DFT results

We ran DFT-r2SCAN on Sr2Au3Ga4Si (P-4m2) and found that its free-carrier plasma frequency is 4.87 eV, its Fermi velocity vF (rms) is 6.95 ×10⁵ m/s, its figure of merit ρ0λ is 14.9 ×10⁻¹⁶ Ω m², its lowest plasma frequency ωp is 3.14 eV, its plasma frequency along the direction where it is highest is 5.54 eV and its resistivity–mean free path product along the best axis is 11.8 ×10⁻¹⁶ Ω m².